## ZnAl10O16 in R3m, In on Zn's site
HSE06 results
trap level Et − Ev (+/0): 5.58 eV
trap depth Ec − Et (+/0): 0.82 eV
trap level Et − Ev (0/-): 6.08 eV
trap depth Ec − Et (0/-): 0.33 eV

## GaIn7O12 in C2/c, no. 15, H interstitial defect (H(i))
HSE06 results
trap level Et − Ev (+/0): 2.63 eV
trap depth Ec − Et (+/0): 0.02 eV